Calculated properties

We ran DFT (r2SCAN) on SrIrAl₂ (R-3m, No. 166) and found that its shear modulus is 44.2 GPa, its Young's modulus is 111 GPa, its Poisson ratio is 0.26, its density is 6.14 g/cm³, its hydrostatic bulk modulus is 70.5 GPa and its universal anisotropy index is 3.4. When Mn₂Co₄Ga₂C (I4/mmm, No. 139) is calculated with DFT (r2SCAN), the resistivity times mean free path along worst axis is 24.1 ×10⁻¹⁶ Ω m² and the spin polarisation of current is 100 %. We ran r2SCAN with spin–orbit coupling on Fe3Rh5 (Cmmm) and found that its spin magnetisation is 1.43 T. We ran r2SCAN+rVV10 on BaCaMgSbP (Cmc2₁, No. 36) and found that its nearest neighbours (Mg–P) is 2.61 Å, its nearest neighbours (Ca–P) is 2.85 Å, its nearest neighbours (Mg–Sb) is 2.90 Å and its nearest neighbours (Ba–P) is 3.17 Å. We ran r2SCAN+rVV10 on the BiInS₂(001) surface (C2/m, No. 12) (top layer half a layer of In, then S) and found that its tensile surface stress averaged over directions is -0.7 N/m. We ran DFT (r2SCAN) on Sr₁₂Au₆N (R-3, No. 148) and found that its states at the Fermi level is 0.52 per eV per atom. When Y₄Te₃Se (R-3m, No. 166) is calculated with r2SCAN+rVV10, the electrons per atom (filled shells, Y 4d) is 2.3, the electrons per atom (filled shells, Te 5s) is 1.6, the band centre from the Fermi level (filled shells, Te 5s) is -12.95 eV, the electrons per atom (filled shells, Te 5p) is 4.5, the band centre from the Fermi level (filled shells, Te 5p) is -4.61 eV and the electrons per atom (filled shells, Se 4p) is 4.5. When La₃Sb₂Te (P-3m1, No. 164) is calculated with r2SCAN+rVV10, the mean Bader basin volume (La) is 24.6 Å³, the mean Bader basin volume (Sb) is 44.5 Å³ and the mean Bader basin volume (Te) is 44.3 Å³. We ran DFT (r2SCAN) on InIrS (Pmn2₁, No. 31) and found that its energy above hull is 42 meV/atom, its cohesive energy is 4.59 eV/atom, its density is 10.17 g/cm³ and its formation energy with spin-orbit coupling is -0.418 eV/atom. We ran r2SCAN+rVV10 with HSE06 band edges on AgLaOS (001) (P4/nmm) on top of ZnGa₂O₄ (100) (Fd-3m) and found that its valence offset (film less substrate) is 2.43 eV and its conduction offset (film less substrate) is 0.41 eV. When BeAg2Br4 (I-42m) is calculated with hybrid DFT (HSE06), the calculated band gap is 3.84 eV. We ran r2SCAN with HSE06 band edges on Be vacancy in BeZnSn2As4 (I-4) (in the growth that favours it most) and found that its formation energy with Fermi level at valence band top (charge +3) is 2.49 eV, its formation energy with Fermi level at valence band top (charge +1) is 1.52 eV, its formation energy with Fermi level at valence band top (charge 0) is 1.65 eV, its formation energy with Fermi level at valence band top (charge -1) is 2.07 eV and its formation energy with Fermi level at valence band top (charge -2) is 2.27 eV. When ZnAl₄As₄Se (R3m, No. 160) is calculated with DFT (r2SCAN), the largest Pockels coefficient is 1.61 pm/V, the largest n3r is 35.4 pm/V and the largest n3r over the permittivity along the field is 3.49 pm/V. When BaPb₂Te₃ (P-3m1, No. 164) is calculated with PET-OMAD-S (machine-learned potential), the formation energy is -0.81 eV/atom. When BaPd₂Sn₂ (C2/m, No. 12) is calculated with DFT (r2SCAN), the states at the Fermi level is 0.51 per eV per atom. When Ba₂SiS₂Se₂ (P2₁/m, No. 11) is calculated with hybrid DFT (HSE06), the calculated band gap is 3.69 eV.